Computed values

NiP [P63/mmc] / DFT-PBE / conventional cell volume (Z = 2) 50.34 Å³ / volume per atom 12.59 Å³
α-Pd₃Nb / DFT-PBE / conventional cell volume 124.8 Å³ / number of formula units Z 2
Y2RuRhZn [Imm2] / DFT (r2SCAN) / conventional cell volume (10 atoms) 197.3 Å³ / volume per atom 19.73 Å³
La₃Cs₃Si₂I₄ [#9] / DFT (r2SCAN) / conventional cell volume 2184 Å³ / number of atoms in the cell 48
zinc tin nitride (ZnSnN₂) [#166] / hybrid DFT (HSE06) / conventional cell volume (hexagonal axes, Z = 3) 133.9 Å³ / volume per atom 11.16 Å³
ordered Ga₀.₅Al₀.₅P [#25] / DFT (r2SCAN) / conventional cell volume 245.0 Å³ / number of atoms in the cell 12
FeNiSr₃O₇ [#107] / DFT (r2SCAN) / conventional cell volume (Z = 2) 289.4 Å³
TiVFe4Si2 [P4/mmm] / DFT (r2SCAN) / conventional cell volume 89.36 Å³ / number of atoms in the cell 8